First-principles data

La4BiSeS2 in P2/m | r²SCAN+rVV10 | unscreened Drude plasma frequency ħω_p 2.76 eV | lowest bare plasma energy over all polarisations 2.40 eV | lowest plasmon energy 11.21 eV | solar energy absorption of an opaque layer 58 % | light transmittance τv of a 10 nm layer 59 % | bandwidth of hyperbolic dispersion 0.00 eV